First-principles data

DFT (r2SCAN) gives Ti2Ni2Cu2InAl (P-4m2) a N_3d(E_F) of Ti in states/(eV·Ti atom) of 0.97, a N_3d(E_F) of Ni in states/(eV·Ni atom) of 0.42, a N_3d(E_F) of Cu in states/(eV·Cu atom) of 0.15, a N_5s(E_F) of In in states/(eV·In atom) of 0.011, a N_5p(E_F) of In in states/(eV·In atom) of 0.17 and a N_3p(E_F) of Al in states/(eV·Al atom) of 0.28.
DFT (r2SCAN) predicts that La2Au2Ga3 (C2/m, #12) has a N_5d(E_F) of La in states/(eV·La atom) of 0.81, a N_4f(E_F) of La in states/(eV·La atom) of 0.10, a N_5d(E_F) of Au in states/(eV·Au atom) of 0.11, a N_4s(E_F) of Ga in states/(eV·Ga atom) of 0.041 and a N_4p(E_F) of Ga in states/(eV·Ga atom) of 0.49.
DFT (r2SCAN) gives BaMg3Au (Pm-3m, #221) a N_5d(E_F) of Ba in states/(eV·Ba atom) of 0.58 and a N_5d(E_F) of Au in states/(eV·Au atom) of 0.029.
DFT (r2SCAN) gives Sc4SiTe (C2/c, #15) a N_3d(E_F) of Sc in states/(eV·Sc atom) of 0.66, a N_3p(E_F) of Si in states/(eV·Si atom) of 0.11, a N_5s(E_F) of Te in states/(eV·Te atom) of 0.010 and a N_5p(E_F) of Te in states/(eV·Te atom) of 0.056.
DFT (r2SCAN) gives La2Zn4GaSi3 (P-4m2, #115) a N_5d(E_F) of La in states/(eV·La atom) of 0.36, a N_4f(E_F) of La in states/(eV·La atom) of 0.093, a N_3d(E_F) of Zn in states/(eV·Zn atom) of 0.008, a N_4s(E_F) of Ga in states/(eV·Ga atom) of 0.044, a N_4p(E_F) of Ga in states/(eV·Ga atom) of 0.24 and a N_3p(E_F) of Si in states/(eV·Si atom) of 0.12.
r2SCAN+rVV10 predicts that Sr3Rh (Cmcm, #63) has a N_4d(E_F) of Sr in states/(eV·Sr atom) of 0.54 and a N_4d(E_F) of Rh in states/(eV·Rh atom) of 0.31.
DFT (r2SCAN) predicts that Ba3Sn4Ge2 (C2/m, #12) has a N_5d(E_F) of Ba in states/(eV·Ba atom) of 0.030, a N_5s(E_F) of Sn in states/(eV·Sn atom) of 0.005, a N_5p(E_F) of Sn in states/(eV·Sn atom) of 0.019, a N_4s(E_F) of Ge in states/(eV·Ge atom) of 0.009 and a N_4p(E_F) of Ge in states/(eV·Ge atom) of 0.025.
DFT (r2SCAN) gives TiNi3Ga2 (P-3m1, #164) a N_3d(E_F) of Ti in states/(eV·Ti atom) of 1.05, a N_3d(E_F) of Ni in states/(eV·Ni atom) of 0.57, a N_4s(E_F) of Ga in states/(eV·Ga atom) of 0.034 and a N_4p(E_F) of Ga in states/(eV·Ga atom) of 0.27.
DFT (r2SCAN) gives La3Ni2PtZn3 (P-62m, #189) a N_5d(E_F) of La in states/(eV·La atom) of 0.99, a N_4f(E_F) of La in states/(eV·La atom) of 0.14, a N_3d(E_F) of Ni in states/(eV·Ni atom) of 0.34, a N_5d(E_F) of Pt in states/(eV·Pt atom) of 0.21 and a N_3d(E_F) of Zn in states/(eV·Zn atom) of 0.009.
DFT (r2SCAN) gives Sr3Ni2Ga3 (Cmcm) a N_4d(E_F) of Sr in states/(eV·Sr atom) of 0.36, a N_3d(E_F) of Ni in states/(eV·Ni atom) of 0.47, a N_4s(E_F) of Ga in states/(eV·Ga atom) of 0.033 and a N_4p(E_F) of Ga in states/(eV·Ga atom) of 0.56.
DFT (r2SCAN) predicts that NiCu2Au (I4/mmm) has a N_3d(E_F) of Ni in states/(eV·Ni atom) of 0.98, a N_3d(E_F) of Cu in states/(eV·Cu atom) of 0.14 and a N_5d(E_F) of Au in states/(eV·Au atom) of 0.12.
DFT (r2SCAN) predicts that Mg2Ag4Zn (Cmmm, #65) has a N_4d(E_F) of Ag in states/(eV·Ag atom) of 0.039 and a N_3d(E_F) of Zn in states/(eV·Zn atom) of 0.004.
DFT (r2SCAN) predicts that Fe5Co6Ga (Immm, #71) has a N_3d(E_F) of Fe in states/(eV·Fe atom) of 0.12, a N_3d(E_F) of Co in states/(eV·Co atom) of 0.086, a N_4s(E_F) of Ga in states/(eV·Ga atom) of 0.046 and a N_4p(E_F) of Ga in states/(eV·Ga atom) of 0.23.
DFT (r2SCAN) gives Ti4ZnSn (C2/m, #12) a N_3d(E_F) of Ti in states/(eV·Ti atom) of 0.66, a N_3d(E_F) of Zn in states/(eV·Zn atom) of 0.010, a N_5s(E_F) of Sn in states/(eV·Sn atom) of 0.005 and a N_5p(E_F) of Sn in states/(eV·Sn atom) of 0.086.
DFT (r2SCAN) gives CaRhCu (Imma) a N_3d(E_F) of Ca in states/(eV·Ca atom) of 0.23, a N_4d(E_F) of Rh in states/(eV·Rh atom) of 0.98 and a N_3d(E_F) of Cu in states/(eV·Cu atom) of 0.19.
DFT (r2SCAN) predicts that BaLaAu3 (Cmcm, #63) has a N_5d(E_F) of Ba in states/(eV·Ba atom) of 0.51, a N_5d(E_F) of La in states/(eV·La atom) of 1.08, a N_4f(E_F) of La in states/(eV·La atom) of 0.10 and a N_5d(E_F) of Au in states/(eV·Au atom) of 0.046.